- NiMn3Mo2N6 (space group R-3m): r²SCAN largest local moment 3.55 Bohr magnetons, volume magnetization μ_0M 0.00 T, spin polarization ratio at the Fermi energy (absolute value) 0.00 %, ferromagnetic stabilization energy relative to the lowest competing magnetic order -159 meV per magnetic atom